GaInSb2 (P3m1) by MS2 => unit cell volume (4 atoms) 125.4 Å³, volume per atom 31.34 Å³
tetragonal Cd-Ag-Al compound Cd4AgAl3 (P4/mmm) by r²SCAN+SOC => unit cell volume (8 atoms) 153.7 Å³
tetragonal PbGeSe2 (P4/nmm) by r²SCAN+rVV10 => cell volume V (Z = 2) 207.0 Å³, volume per atom 25.87 Å³
monoclinic scandium indium nitride Sc4InN5 (C2/m) by MACE-MPA-0 (machine-learned potential) => cell volume V 234.5 Å³, number of formula units Z 2
hexagonal lithium rhodium boride LiRh6B4 (P-6m2) by r2SCAN => cell volume 123.8 Å³, number of atoms in the cell 11
orthorhombic Ga2Al2N3P (Cmm2) by r2SCAN => cell volume (Z = 2) 207.6 Å³, volume per atom 12.97 Å³
tetragonal Mn-Co compound Mn4Co5 (I4/mmm) by HSE06 => unit cell volume 237.1 Å³, number of formula units Z 2
InS (I4/mmm) by rev-vdW-DF2 => unit cell volume 179.6 Å³, number of atoms in the cell 8
Hf2TaMn3 (Pbcm) by r²SCAN+rVV10 => unit cell volume (24 atoms) 395.0 Å³, volume per atom 16.46 Å³
hexagonal Sc-Pd-Pt-Sn compound Sc3PdPt2Sn3 (P-62m) by MS2 => conventional cell volume 172.3 Å³, number of formula units Z 1
orthorhombic europium gallium selenide EuGa2Se4 (Fddd) by PBE => cell volume 6057 Å³, number of formula units Z 32, volume per atom 27.04 Å³
Ta3Nb4Co6 (R-3m) by PET-OMat-S (machine-learned potential) => volume of the unit cell (hexagonal axes) 561.5 Å³, number of atoms in the cell 39, volume per atom 14.40 Å³